Computed values

I₅In₄Rb (I4/m), under biaxial strain of +1.5% in the (001) plane
functional: HSE
minimum optical phonon frequency ω_min at the Γ point (imaginary modes negative): 19.27 cm-1

In3AlSbP3 (Pmm2), on the lattice of In3AlAsP3
functional: GGA-PBEsol
minimum optical phonon frequency ω_min at the Γ point (imaginary modes negative): 52.53 cm-1

Hf₃PtSe₈ (P3̄m1), under biaxial strain of -0.8% in the (0001) plane
functional: rVV10
minimum optical phonon frequency ω_min at the Γ point (imaginary modes negative): 15.71 cm-1

Al₅As₃GaSb₃ (P3m1)
functional: PET-OMAD-S (machine-learned potential)
minimum optical phonon frequency ω_min at the Γ point (imaginary modes negative): 33.51 cm-1
isotropic average of the lattice thermal conductivity tensor at 300 K: 19.78 W/mK
in-plane (⊥ c) lattice thermal conductivity at 300 K: 21.94 W/mK
c-axis lattice thermal conductivity at 300 K: 15.44 W/mK
direction-averaged lattice contribution to the thermal conductivity at 300 K with every element isotopically pure: 20.01 W/mK

Cd2Sn2As2BiSb (C2), -1.2% uniaxial strain along [100]
functional: r²SCAN
minimum optical phonon frequency ω_min at the Γ point (imaginary modes negative): 33.32 cm-1

CoGe2 (Cmce)
functional: HSE
minimum optical phonon frequency ω_min at the Γ point (imaginary modes negative): 120.3 cm-1

AlIn₂N₄Sc (R3̄m), P = 4 GPa
functional: r²SCAN
minimum optical phonon frequency ω_min at the Γ point (imaginary modes negative): 99.33 cm-1
isotropic average of the lattice thermal conductivity tensor at 300 K: 8.672 W/mK
in-plane (⊥ c) lattice thermal conductivity at 300 K: 9.298 W/mK
c-axis lattice thermal conductivity at 300 K: 7.419 W/mK
direction-averaged lattice contribution to the thermal conductivity at 300 K with every element isotopically pure: 8.679 W/mK

AsFGaLa (P4/nmm)
functional: PET-MAD-S 1.6 (machine-learned potential)
minimum optical phonon frequency ω_min at the Γ point (imaginary modes negative): -84.71 cm-1

indium monotelluride (InTe) (Fm3̄m), under uniaxial strain of -2% in the [111] direction
functional: N12
minimum optical phonon frequency ω_min at the Γ point (imaginary modes negative): 73.80 cm-1

Ni₅Pt (P6̄m2), under biaxial strain of -0.75% in the (0001) plane
functional: HSE
remark: doubtful: the run may have ended in a false, metastable or unconverged electronic or spin state
minimum optical phonon frequency ω_min at the Γ point (imaginary modes negative): -140.1 cm-1

Y3FeZn2 (P4/mmm)
functional: PET-OMat-S (machine-learned potential)
minimum optical phonon frequency ω_min at the Γ point (imaginary modes negative): 51.76 cm-1

Cu₂PtZr (P4/mmm)
functional: HSE
minimum optical phonon frequency ω_min at the Γ point (imaginary modes negative): 59.51 cm-1